Simulation summary

Task: estimate the PBEsol result for the Ti-Cu compound TiCu2 in P4/nmm.
Answer: unit cell volume (6 atoms) 78.26 Å³